[r²SCAN] Ga3AlNAs3 (space group Amm2): lowest optical phonon at the zone centre (negative if imaginary) = 54.19 cm⁻¹
[r²SCAN] PdAuNiSn₂ (space group No. 156): lowest optical phonon at the zone centre (negative if imaginary) = 57.21 cm⁻¹